Calculated properties

r2SCAN run on Ti₄Ge₂N₃ (P6₃/mmc, #194) finished: incompressibility = 197 GPa
r2SCAN run on CaEu₂ReO₆ (P2₁/c, #14) finished: local magnetic moment on Eu = 6.43 μB, local magnetic moment on Re = 0.84 μB
PBEsol run on AlGa₃P₂Sb₂ (C2, #5), -3% biaxial strain in the (100) plane, other dimensions held finished: lowest optical-branch frequency at the BZ center (negative for an imaginary mode) = 60.15 1/cm
rev-vdW-DF2 run on CrPt₃S₈ (C2/m, #12) finished: formation enthalpy = -0.51 eV per atom
PBEsol with spin–orbit coupling run on NiAs-type IrSn (P6₃/mmc, #194) finished: Δ_SC = 0.017 meV, λ_L = 40 nm, coherence length ξ = 7000 nm, renormalized Sommerfeld coefficient γ_0(1 + λ_ep) = 2.8 mJ/(K² mol of formula units), total density of states at E_F (spin up + spin down) = 0.44 per eV per atom, ħω_p = 5.9 eV
r2SCAN run on CuAuF4 (I4/mcm) finished: electric field gradient V_zz at Cu = -10.3 ×10²¹ V/m², EFG asymmetry parameter η at the Cu site = 0.00, magnitude of the Cu quadrupole coupling constant = 55.0 MHz, max. NQR freq. (Cu) = 27.5 MHz, electric field gradient V_zz at F = 16.5 ×10²¹ V/m², EFG asymmetry parameter η at the F site = 0.43
r2SCAN run on KOsSbO6 (Imma) finished: net magnetization = 0.22 μB/atom
r2SCAN run on Ti₂CuGa₂ (P4/mbm, #127) finished: incompressibility = 131 GPa
HSE06 run on LaMoO4 (Cmcm) finished: computed smallest direct gap = 2.00 eV
r2SCAN run on YZnAl (Ima2, #46) finished: ⟨V_Bader⟩(Y) = 16.9 Å³, ⟨V_Bader⟩(Zn) = 22.1 Å³, ⟨V_Bader⟩(Al) = 22.4 Å³
HSE06 with spin–orbit coupling run on Bi₃O₂S₃ (I4/mmm, #139), holes finished: thermopower S with 1e+18 carriers/cm³ at 600 K = -203 uV/K, thermopower S with 1e+19 carriers/cm³ at 600 K = 221 uV/K, thermopower S with 1e+20 carriers/cm³ at 600 K = 288 uV/K, thermopower S with 1e+21 carriers/cm³ at 600 K = 113 uV/K
r2SCAN run on ZnO2 (Pa-3), -0.5% biaxial strain in the (110) plane (remark: without LO-TO splitting) finished: top zone-centre optical mode = 886 1/cm
CCSD(T) embedded in RPA+ run on ZnSe, interstitial C (Cᵢ) diffusion, q=0, unpaired electrons: 2 (remark: If the spin changes on the way, to 0 unpaired electrons, the barrier in r2SCAN could be as low as 0.99 eV; If the spin changes on the way, to 0 unpaired electrons, the barrier in HSE06 could be as low as 0.88 eV; In r2SCAN, in the smaller cell, this record's own spin lies at only 0.86 eV at the highest saddle of the path with 0 unpaired electrons; The program warned of embedding_orbital_count_uncertain; this method missed its lab check) finished: migration energy barrier for 3D percolation = 1.35 eV
r2SCAN run on CsNaHg2F8 (P-1) finished: electric field gradient V_zz at Cs = -10.5 ×10²¹ V/m², EFG asymmetry parameter η at the Cs site = 0.50, magnitude of the Cs quadrupole coupling constant = 0.868 MHz, max. NQR freq. (Cs) = 0.181 MHz, electric field gradient V_zz at Na = 0.38 ×10²¹ V/m², EFG asymmetry parameter η at the Na site = 0.89
r2SCAN run on Hf₃Pd₃Al₂ (Cmcm, #63) finished: formation enthalpy = -0.64 eV per atom
r2SCAN+rVV10 shifted to the HSE06 gap run on C₆H₃N₂SBr (P1̄, #2) finished: n(0) = 2.00, high-frequency relative permittivity = 4.00, refractive index at 589 nm = 2.11, long-wavelength birefringence = 0.619, double refraction for 589 nm light = 0.745, ν_d = 11
HSE06 run on UWO5 (P2221) finished: max. abs. magnetic moment per U atom (within atomic spheres) = 0.89 μB, max. abs. magnetic moment per W atom (within atomic spheres) = 0.29 μB
r2SCAN run on NiRhIr₂ (I4̄m2, #119) finished: Ni-3d N(E_F) per eV per Ni atom = 1.28, Rh-4d N(E_F) per eV per Rh atom = 1.00, Ir-5d N(E_F) per eV per Ir atom = 0.93
r2SCAN+rVV10 run on LaBO₃ (101) [Pnma]/ScNbO₄ (010) [P2/c] stack finished: W_sep = 1.18 J/m², minimum interfacial distance = 2.10 Å, interfacial dipole shift = -0.79 eV
SevenNet-0 (machine-learned potential) run on FeAu₅Ag₂ (I4/mmm, #139) finished: elastic tensor component C11 = 109.6 GPa, elastic tensor component C12 = 113.2 GPa, elastic tensor component C13 = 111.6 GPa, elastic tensor component C33 = 142.2 GPa, elastic tensor component C44 = -12.57 GPa
r2SCAN run on Li4PdGaO6 (C2) finished: computed E_CBM − E_VBM in the gapped spin channel = 2.46 eV
r2SCAN+U run on CoAuF₅ (C2/c, #15) finished: electron effective mass m* = 5.90 m_0
r2SCAN run on MgGeN₂ (Cm, #8), self-trapped hole finished: polaron stabilization energy = 0.17 eV, level position above the VBM = 0.71 eV, lattice distortion energy = 0.54 eV
r2SCAN run on Zn₄AsNBr₂ (I4̄, #82) finished: ΔE_hull = 29 meV atom⁻¹, cohesive energy E_c = 2.52 eV per atom, ρ = 4.99 g/cc
PBE0 run on Pb₇O₄(BO₃)Br₃ (C2/c, #15) finished: unit cell dimension a = 16.705 Å, b lattice parameter = 8.932 Å, unit cell dimension c = 21.757 Å, angle between the a and c axes = 98.58 deg
r2SCAN+rVV10 run on CH₂N₄ (P1, #1) finished: second-order elastic constant C24 = -3.9 GPa, second-order elastic constant C25 = -3.3 GPa, second-order elastic constant C26 = 7.2 GPa, second-order elastic constant C34 = -16.5 GPa, second-order elastic constant C35 = -17.7 GPa, second-order elastic constant C36 = 11.6 GPa
PBEsol run on Ti₃Ir₂CoAl₃ (P6̄2m, #189) (remark: without LO-TO splitting) finished: top zone-centre optical mode = 386 1/cm
HSE06 with spin–orbit coupling run on SnTa2O6 (C2/c), holes finished: thermopower S with 1e+18 carriers/cm³ at room temperature = 559 uV/K, thermopower S with 1e+19 carriers/cm³ at room temperature = 361 uV/K, thermopower S with 1e+20 carriers/cm³ at room temperature = 171 uV/K, thermopower S with 1e+21 carriers/cm³ at room temperature = 41 uV/K
HSE06 run on Na3MnSb2Se6 (C2/m) finished: computed electronic band gap = 0.00 eV
r2SCAN with HSE06 band edges run on Cu₃In₂GaSe₆ (C2, #5), point defect V_Cu, site 2a at 0 0 0 finished: charge-state transition level (-/0) referenced to the VBM = 0.04 eV, charge-state transition level (-/0) under the CBM = 0.91 eV
r2SCAN with spin–orbit coupling run on BaGa2SiS6 (P1), electrons finished: thermopower S with 1e+18 carriers/cm³ at 900 K = -600 uV/K, thermopower S with 1e+19 carriers/cm³ at 900 K = -404 uV/K, thermopower S with 1e+20 carriers/cm³ at 900 K = -225 uV/K, thermopower S with 1e+21 carriers/cm³ at 900 K = -107 uV/K
r2SCAN shifted to the HSE06 gap run on La₃AgSnS₇ (P6₃, #173) finished: ordinary-ray index of refraction at a wavelength of 589 nm = 2.73, refractive index for 589 nm light polarised parallel to the c-axis = 2.69